Computed values

K2MnW3O12 (R-3m, No. 166); r²SCAN+U; Curie temperature TC 9.8 K; T_MFA 14 K; θCW 14 K; energy width of the spin-wave spectrum 4.9 meV; magnon stiffness constant D 16 meV Å²; exchange stiffness A 0.07 pJ/m
TlAlThS4 (P21/m, No. 11); HSE06; computed lowest direct bandgap 3.40 eV; computed band gap with SOC 3.05 eV; computed direct band gap with SOC 3.31 eV